With PET-MAD-S 1.6 (machine-learned potential), we obtain for SrCaCd in P4/nmm a compression modulus of 21 GPa.

Calculations on CrNbO4 in P-421m with PBEsol+U, of the electrons alone, at long wavelengths yield a linear birefringence of 0.124 and a n of 2.610.

With r²SCAN+rVV10, we obtain for monoclinic ordered BaTe0.2S0.8 in C2/m, monoclinic (evaluated at temperature T = 600 K) a κL of 1.5 W m⁻¹ K⁻¹, a κL (isotopically pure) of 1.5 W m⁻¹ K⁻¹, a κ_lat (grain size 100 nm) of 1.1 W m⁻¹ K⁻¹, a lattice contribution to the thermal diffusivity of 1.2 mm²/s, a constant-volume volumetric heat capacity ρc_v of 1.19 MJ/(m³ K) and a heat-capacity-weighted anharmonic linewidth-to-frequency ratio in percent of 6.8.

With full matrix elements in PBEsol, on HSE06's bands, we obtain for TlHoS2 in R-3m a μn computed using full matrix elements of 17 cm²/(V s).